Task: estimate the r2SCAN result for Ga$_2$LiKCs$_4$F$_{12}$ (space group #166).
Answer: ε$_{inf}$ 2.20, ε$_0$ − ε$_∞$ 4.99, refraction index 1.48, birefringence 0.007, normal-incidence reflectance below the band gap 0.038 and electronic polarizability 23.9 Å³ per formula unit

Q: What does r2SCAN give for yttrium platinum silicide (YPtSi$_3$) (space group #10)?
A: The average QTAIM atomic volume of Y is 15.0 Å^3, the average QTAIM atomic volume of Pt is 25.3 Å^3 and the average QTAIM atomic volume of Si is 16.5 Å^3.

Task: estimate the r2SCAN+U result for Fe$_2$Ti$_3$VP$_6$O$_{24}$ (space group #1).
Answer: elastic stiffness C44 63.9 GPa, elastic stiffness C55 57.1 GPa, elastic stiffness C66 53.0 GPa, elastic stiffness C14 -2.9 GPa, elastic stiffness C15 -12.4 GPa and elastic stiffness C16 -1.3 GPa

Task: estimate the TASK result for GeIn$_2$Te$_4$ (space group #166).
Answer: calculated electronic band gap 0.00 eV

Q: What does r2SCAN give for potassium tantalum oxide (KTa$_5$O$_{13}$) (space group #57)?
A: The m$_e$* along c is 1.9 m0, the electron effective mass along [010] is 3.3 m0 and the m$_e$*[100] is 13 m0.

Q: What does r2SCAN+U give for tetragonal perovskite VZnBi$_2$O$_6$?
A: The average spin moment per V atom including induced moments is 1 μ_B.

Task: estimate the r2SCAN result for barium indium tungsten oxide (Ba$_3$In$_2$WO$_9$) (space group #71).
Answer: conduction-band Fröhlich electron–phonon coupling constant 5.23, electron polaron stabilization energy 337 meV, α$_h$ 4.20, hole polaron binding energy 266 meV and average LO phonon energy 59 meV

Task: estimate the r2SCAN result for CaPt2In (space group P63/mmc).
Answer: Ca 3d partial density of states at the Fermi level per eV per Ca atom 0.24, Pt 5d partial density of states at the Fermi level per eV per Pt atom 0.20, In 5s partial density of states at the Fermi level per eV per In atom 0.097 and In 5p partial density of states at the Fermi level per eV per In atom 0.47

Task: estimate the r2SCAN result for intermetallic La$_2$InSn$_8$ (space group #123) (remark: metallic, and in good metals electrons carry most of the heat).
Answer: ratio of bulk modulus to shear modulus 2.86, P-wave velocity V$_P$ 3.19 km/s, shear wave velocity 1.56 km/s, average sound velocity 1.75 km/s, Debye temperature T$_D$ 170 K and minimum lattice contribution to the thermal conductivity 0.37 W/(m·K)

Task: estimate the r2SCAN result for Ti3TaC4 (space group Pm-3m).
Answer: ΔE$_f$ -0.96 eV atom⁻¹

Task: estimate the r2SCAN result for molybdenum platinum silicide (MoPt$_2$Si$_3$) (space group #26).
Answer: DOS at the Fermi level (SOC included) 0.19 per eV per atom

Task: estimate the HSE06+SOC result for the interface of SiGe (Ge fraction 0.1875) with SiSn (Sn fraction 0.03125), (001) orientation, at the in-plane lattice constant of Si$_{0.96875}$Sn$_{0.03125}$.
Answer: conduction band step from Si$_{0.8125}$Ge$_{0.1875}$ to Si$_{0.96875}$Sn$_{0.03125}$ -0.075 eV, valence band step from Si$_{0.96875}$Sn$_{0.03125}$ to Si$_{0.8125}$Ge$_{0.1875}$ 0.058 eV, calculated band gap of Si$_{0.8125}$Ge$_{0.1875}$ 1.043 eV and calculated band gap of Si$_{0.96875}$Sn$_{0.03125}$ 1.027 eV

Task: estimate the HSE06 result for the tellurium vacancy in potassium sodium telluride (KNaTe) (space group #62) (remark: further charges may be stable).
Answer: trap level E$_t$ − E$_v$ (+2/+1) 1.18 eV, trap depth E$_c$ − E$_t$ (+2/+1) 1.71 eV, trap level E$_t$ − E$_v$ (+1/0) 2.07 eV and trap depth E$_c$ − E$_t$ (+1/0) 0.83 eV

Q: What does PBEsol give for magnesium cadmium mercury sulfide (MgCdHg$_3$S$_5$) (space group #160)?
A: The incompressibility is 60 GPa.

Task: estimate the r2SCAN result for lithium strontium silver antimonide (Li$_2$SrAg$_2$Sb$_2$) (space group #166).
Answer: calculated electronic band gap 0.00 eV

Q: What does r2SCAN give for a lead substitutional on silver in 3R-silver gallate (1 out of 7)?
A: The lattice parameter a is 2.989 Å, the c lattice constant is 18.99 Å, the mean distance between the dopant and its 2 nearest neighbours is 2.323 Å and the volumetric strain based on volume per atom is 2.326 %.